Computed values

r2SCAN+U gives CsMnPuF6 (space group P312) a cesium electric field gradient (V$_{zz}$) of -3.29 ×10²¹ V/m², an asymmetry parameter η of the Cs EFG tensor of 0.26, a magnitude of e²qQ/h at the Cs site of 0.273 MHz, a highest Cs NQR frequency of 0.058 MHz, a manganese electric field gradient (V$_{zz}$) of 0.81 ×10²¹ V/m² and an asymmetry parameter η of the Mn EFG tensor of 0.55.
r2SCAN+rVV10 predicts that Y$_{6}$CoBr$_{10}$ (space group P-1) has a cobalt electric field gradient (V$_{zz}$) of 10.6 ×10²¹ V/m², an asymmetry parameter η of the Co EFG tensor of 0.03, a magnitude of e²qQ/h at the Co site of 108 MHz and a highest Co NQR frequency of 23.2 MHz.
DFT-r2SCAN gives LaNiCuZn (space group R3m) a zinc electric field gradient (V$_{zz}$) of 8.90 ×10²¹ V/m², an asymmetry parameter η of the Zn EFG tensor of 0.00, a magnitude of e²qQ/h at the Zn site of 26.3 MHz and a highest Zn NQR frequency of 7.88 MHz.
DFT-r2SCAN gives LiMgGa$_{4}$ (space group P-6m2) a lithium electric field gradient (V$_{zz}$) of 0.03 ×10²¹ V/m², a magnesium electric field gradient (V$_{zz}$) of 0.39 ×10²¹ V/m², an asymmetry parameter η of the Mg EFG tensor of 0.00, a magnitude of e²qQ/h at the Mg site of 1.87 MHz and a highest Mg NQR frequency of 0.561 MHz.
r2SCAN+rVV10 gives AsP$_{3}$ (space group Pm) an arsenic electric field gradient (V$_{zz}$) of -13.9 ×10²¹ V/m², an asymmetry parameter η of the As EFG tensor of 0.21, a magnitude of e²qQ/h at the As site of 105 MHz and a highest As NQR frequency of 52.7 MHz.
r2SCAN+rVV10 predicts that Y$_{4}$BCl$_{5}$ (space group C2/m) has a boron electric field gradient (V$_{zz}$) of -0.11 ×10²¹ V/m², an asymmetry parameter η of the B EFG tensor of 0.57, a magnitude of e²qQ/h at the B site of 0.108 MHz and a highest B NQR frequency of 0.057 MHz.
DFT-r2SCAN gives Y3CoRu2 (space group P4/mmm) a cobalt electric field gradient (V$_{zz}$) of 0.74 ×10²¹ V/m², an asymmetry parameter η of the Co EFG tensor of 0.00, a magnitude of e²qQ/h at the Co site of 7.47 MHz and a highest Co NQR frequency of 1.60 MHz.
DFT-r2SCAN predicts that Cu$_{2}$CdSn$_{3}$S$_{8}$ (space group R-3m) has a copper electric field gradient (V$_{zz}$) of 8.10 ×10²¹ V/m², an asymmetry parameter η of the Cu EFG tensor of 0.00, a magnitude of e²qQ/h at the Cu site of 43.1 MHz, a highest Cu NQR frequency of 21.5 MHz, a cadmium electric field gradient (V$_{zz}$) of -2.20 ×10²¹ V/m² and an asymmetry parameter η of the Cd EFG tensor of 0.00.
DFT-r2SCAN gives Rb$_{2}$HgAcF$_{8}$ (space group P-1) a rubidium electric field gradient (V$_{zz}$) of -6.38 ×10²¹ V/m², an asymmetry parameter η of the Rb EFG tensor of 0.36, a magnitude of e²qQ/h at the Rb site of 20.6 MHz, a highest Rb NQR frequency of 10.5 MHz, an actinium electric field gradient (V$_{zz}$) of 34.3 ×10²¹ V/m² and an asymmetry parameter η of the Ac EFG tensor of 0.44.
r2SCAN+rVV10 gives Cs3PaPu3Se8 (space group R-3m) a cesium electric field gradient (V$_{zz}$) of -11.9 ×10²¹ V/m², an asymmetry parameter η of the Cs EFG tensor of 0.45, a magnitude of e²qQ/h at the Cs site of 0.985 MHz and a highest Cs NQR frequency of 0.207 MHz.
r2SCAN+rVV10 gives PuSbTe (space group P4/nmm) an antimony electric field gradient (V$_{zz}$) of -39.9 ×10²¹ V/m², an asymmetry parameter η of the Sb EFG tensor of 0.00, a magnitude of e²qQ/h at the Sb site of 524 MHz and a highest Sb NQR frequency of 157 MHz.
r2SCAN+U gives K$_{2}$TlUCl$_{6}$ (space group C2/m) a potassium electric field gradient (V$_{zz}$) of -0.99 ×10²¹ V/m², an asymmetry parameter η of the K EFG tensor of 0.69, a magnitude of e²qQ/h at the K site of 1.44 MHz, a highest K NQR frequency of 0.778 MHz, a thallium electric field gradient (V$_{zz}$) of -3.81 ×10²¹ V/m² and an asymmetry parameter η of the Tl EFG tensor of 0.71.